tetragonal Ta₂Ga [I4/mmm], keeping the Ta₂Cd lattice by LAK → computed band gap Eg 0.00 eV
orthorhombic LiH₂PO₄ [Pna2₁] by HSE → computed band gap Eg 7.55 eV
gamma′-Ni₃Al by HSE → computed band gap Eg 0.00 eV; vs experimental value: band gap 0 eV (Cu3Au type, a metal, no gap)
monoclinic K₃Dy₂YO₆ [C2/m] by HSE (remark: 4f levels left out) → computed band gap Eg 5.56 eV
NbBr5 [P-1] by HSE → computed band gap Eg 2.41 eV; vs experimental value: NbBr5 (phase not stated): band gap 2.0 eV
monoclinic Li₂LuYSe₄ [P2/m], keeping the Li₂LaYSe₄ lattice by GGA-PBEsol → computed band gap Eg 1.52 eV
orthorhombic K₂RaCl₄ [Cmcm] by r2SCAN+rVV10 → computed band gap Eg 5.39 eV
orthorhombic PdAuNiIn [Pmmm] by HSE → computed band gap Eg 0.00 eV
rhombohedral TaNSe [R3̄m] by r2SCAN+rVV10 → computed band gap Eg 0.20 eV
Re3B [R-3c] by r²SCAN → computed band gap Eg 0.00 eV; vs experimental value: Re3B (Cmcm): band gap 0 eV (a metal, no gap)
orthorhombic SrSe₂ [Pnma] by HSE → computed band gap Eg 0.93 eV
tetragonal SmCuGe [P4/nmm] by N12 (remark: not the ground state) → computed band gap Eg 0.00 eV
triclinic K₂AuInCl₆ [P1] by r2SCAN+rVV10 → computed band gap Eg 3.22 eV
tetragonal WCu₂Al [P4/mmm] by GGA-PBEsol → computed band gap Eg 0.00 eV
monoclinic Ag₃AlGa₂O₆ [C2/m], keeping the Na₃AlGa₂O₆ lattice by HSE → computed band gap Eg 1.80 eV
triclinic TlNpH₂F₈ [P1̄] by HSE → computed band gap Eg 3.33 eV
beta-SnSe, +1% [001] uniaxial strain by r2SCAN+rVV10 → computed band gap Eg 0.33 eV; vs experimental value: unstrained SnSe (orthorhombic distorted rocksalt): band gap 0.9 eV
triclinic Sr₂Ni₂As₂N [P1̄] by PBEsol+DMFT → computed band gap Eg 0.00 eV
Au4SnP10 [R3m] by r²SCAN → computed band gap Eg 0.00 eV
orthorhombic BaCaCdPAs [Cmc2₁] by HSEsol → computed band gap Eg 1.45 eV
PrSbO4 [P21/c] by GW (G0W0 from r2SCAN) (remark: 4f levels left out) → computed band gap Eg 4.59 eV
orthorhombic CaPdP [Pmc2₁] by r²SCAN → computed band gap Eg 0.00 eV
triclinic Y₂Te₅O₁₃ [P1̄] by HSE → computed band gap Eg 4.21 eV
monoclinic NaTlMnCl₄ [P2₁/m] by HSE → computed band gap Eg 4.86 eV
orthorhombic Ba₃AlAs₃ [Cmce] by HSE → computed band gap Eg 1.27 eV
K2AuSbCl6 [P1] by r2SCAN+rVV10 → computed band gap Eg 3.15 eV
rhombohedral Ba₇Gd₃Y₃PtTe₁₂ [R3] by r²SCAN → computed band gap Eg 0.00 eV
Li2InAlS2Se2 [C2] by GGA-PBEsol → computed band gap Eg 2.47 eV
tetragonal AgBS₂O₈ [P4/ncc] by HSE → computed band gap Eg 5.78 eV
cubic RhIrCuSi [F4̄3m] by r²SCAN → computed band gap Eg 0.00 eV
BaB2O4 [R3c] by M11 → computed band gap Eg 11.69 eV; vs experimental value: band gap 6.2 eV (β, single crystal, 298 K, direct)
orthorhombic TiO(SO₃) [Pnma] by r2SCAN+U+rVV10 → computed band gap Eg 2.12 eV